Compound & Symmetry & Case & Method & Result \\
\hline
Ba3Ag & Immm & - & r²SCAN & reflection dip wavelength λ_dip 480 nm; reflectivity at the dip 41 % \\
vacancy-ordered double perovskite Cs2TeBr6 & Fm-3m & (110) surface, ending in half a plane of Br over Cs2TeBr2 & r2SCAN+rVV10 & surface energy γ 0.19 J/m^2 \\